First-principles data

Crystal & Space group & Case & Method & Result \\
\hline
Ru5 Ta6 Ti1 & Cmmm & - & r2SCAN meta-GGA & interband imaginary permittivity ε″ at 3 eV 21; interband imaginary permittivity ε″ at 5 eV 15 \\
Be2 O3 S3 Sc1 W1 & P1 & - & DFT (PBEsol) & minimum optical phonon frequency ω$_{min}$ at the Γ point (imaginary modes negative) 92.26 cm^-1 \\
Ba1 O4 Ru1 Sr1 & I4mm & - & r2SCAN meta-GGA & average Ba Bader charge 1.54 e; average Sr Bader charge 1.61 e; average Ru Bader charge 1.80 e; average O Bader charge -1.24 e \\
Na2S2O7 & P-1 & (010) surface, ending in O over O and Na, from the bulk band edges & HSE06 hybrid DFT & surface EA 1.56 eV \\